First-principles data

crystal	space group	method	remark	Debye temperature from elastic constants [K]
cubic Mn2FeSn	F-43m	DFT-PBEsol	doubtful	425.8
rhombohedral V2CSn	R-3m	DFT-PBEsol	-	364.6